Crystal & Symmetry & Method & Result \\
\hline
Ba2AlTaO6 & P4/mmm & revPBE & unit cell volume 132.9 Å³; number of formula units Z 1; volume per atom 13.29 Å³ \\
gold indium antimonide (AuIn2Sb2) & P2/c & PET-OMAD-S (machine-learned potential) & unit cell volume (10 atoms) 245.8 Å³ \\